Calculations on monoclinic Pd$_{4}$Pt$_{3}$Zn$_{2}$ in C2/m, monoclinic with r2SCAN yield a field gradient Vzz (Zn) of -1.59 ×10²¹ V/m², a field gradient's asymmetry (Zn) of 0.67, a quadrupole coupling size (Zn) of 4.69 MHz and a highest NQR line (Zn) of 1.31 MHz.
Calculations on trigonal RhPd$_{2}$Sb$_{6}$ in P$\bar{3}$1m, trigonal with r2SCAN yield a field gradient Vzz (Rh) of -5.88 ×10²¹ V/m², a field gradient's asymmetry (Rh) of 0.00, a field gradient Vzz (Pd) of 1.44 ×10²¹ V/m², a field gradient's asymmetry (Pd) of 0.00, a quadrupole coupling size (Pd) of 22.9 MHz and a highest NQR line (Pd) of 6.87 MHz.